{"formula": "Np3PaNa4N8", "sg": "R-3m, rhombohedral", "case": "neptunium-237 Mössbauer spectra", "xc": "r2SCAN", "Np isomer shift relative to NpAl2 [mm/s]": -27}
{"formula": "Ba3NpN4", "sg": "Pmn21", "case": "237Np Mössbauer spectrum", "xc": "r2SCAN", "Np isomer shift relative to NpAl2 [mm/s]": -45}